DFT results

compound; space group; functional; result
Re2MgBa3N6; P-3m1, #164; r2SCAN; "convex hull distance ΔE_hull 0.0 meV atom⁻¹; cohesive energy (E_coh) 5.19 eV atom⁻¹; mass density 6.42 g/cm3; formation energy with SOC -0.880 eV atom⁻¹"
Nb3NaCl8; R-3m, #166; r2SCAN; "convex hull distance ΔE_hull 35 meV atom⁻¹; cohesive energy (E_coh) 4.16 eV atom⁻¹; mass density 3.44 g/cm3"
NpNaF4; I41/amd, #141; r2SCAN+U; "convex hull distance ΔE_hull 29 meV atom⁻¹; mass density 6.31 g/cm3"
BiScS2; P1; r2SCAN+rVV10; "convex hull distance ΔE_hull 54 meV atom⁻¹; cohesive energy (E_coh) 4.65 eV atom⁻¹; mass density 5.26 g/cm3; formation energy with SOC -1.408 eV atom⁻¹"